DFT results

Q: What does DFT (r2SCAN) give for Ge on (001)-oriented Si₀.₂₅Ge₀.₇₅ with Zn occupying Ge or Si lattice sites at the interface (1.59 × 10¹⁴ atoms per square centimeter) (remark: the alloy is an ordered stand-in)?
A: The energy relative to the main interface site (in place of Ge, in the first atomic layer of Ge) is 0.02 eV, the energy relative to the main interface site (in place of Ge, in the second atomic layer of Ge) is 0.00 eV and the energy relative to the main interface site (in place of Ge, in the interior of Ge) is -0.04 eV.

Task: estimate the DFT (r2SCAN) result for ZnGa2SeS3 (P1).
Answer: volume 21.8 Å³/atom